First-principles data

compound  symmetry  case  method  remark  result
Fe<sub>2</sub>Ge  Pbcm, no. 57  -  DFT-r2SCAN  -  net magnetization 1.37 μB/atom
CsRbFe<sub>2</sub>Te<sub>4</sub>  C2, no. 5  -  r2SCAN+rVV10  -  ρ 4.81 g cm⁻³; energy above the convex hull of competing phases 0 meV/atom; cohesive energy per atom 3.33 eV/atom
BaCaSn  Pnma, no. 62  -  r2SCAN+rVV10  -  m<sub>h</sub>* along the heaviest direction 3.92 m_e; splitting between the top two valence bands at the VBM 0.17 eV; smallest vertical gap to the next band up among states near the conduction band edge 0.52 eV; smallest energy separation to the next band among states near the valence band maximum 0.00 eV; max(⟨m<sub>e</sub>*⟩, ⟨m<sub>h</sub>*⟩) 0.82 m_e; contrast between the preferred directions of electrons and holes 10.2
GaAl<sub>2</sub>P<sub>2</sub>As  P3m1, no. 156  (0001) biaxial strain, ε = +3%  DFT-PBEsol  without LO-TO splitting  top zone-centre optical mode 424 cm-1
NbFeB  P-62m, no. 189  -  DFT-r2SCAN  -  maximum local magnetic moment 1.82 μ_B; μ_0M_s 0.13 T; magnitude of the spin polarisation P at the Fermi energy 28 %; ferromagnetic stabilization energy relative to the lowest competing magnetic order -128 meV per magnetic atom
Fe<sub>8</sub>Rh<sub>3</sub>Al  Pmmm, no. 47  -  DFT-r2SCAN  -  maximum local magnetic moment 3.25 μ_B; μ_0M_s 1.90 T; magnitude of the spin polarisation P at the Fermi energy 53 %; ferromagnetic stabilization energy relative to the lowest competing magnetic order 24 meV per magnetic atom
Pa2O2N  P-3m1  -  DFT-r2SCAN  -  formation energy -2.85 eV/atom
IrRhPt2  P3m1  -  DFT-PBEsol  -  mean ρ<sub>0</sub> × λ over crystal directions 5.095 10⁻¹⁶ Ω m²; ρ<sub>0λ</sub> within the basal plane 4.425 10⁻¹⁶ Ω m²; ρλ product along [001] 7.311 10⁻¹⁶ Ω m²; VRH Poisson's ratio 0.341; v<sub>L</sub> (polycrystal) 4.802 km s⁻¹; isotropic aggregate V<sub>S</sub> 2.359 km s⁻¹